r2SCAN meta-GGA gives the (001) facet of tetragonal LaAg2Si2 in No. 139 (Si termination above La) a work function of 4.7 eV.

r2SCAN meta-GGA gives the (110) surface of Heusler ScCu2Ga in Fm-3m (ending in ScCu2Ga over ScCu2Ga) a work function of 3.9 eV.

r2SCAN meta-GGA predicts that the (210) facet of orthorhombic NbSi in No. 62 has a work function of 4.4 eV.

DFT (PBEsol) predicts that the (11-20) surface of FeCu2Al4 in R-3m (10.2 Å film) has a work function of 4.6 eV.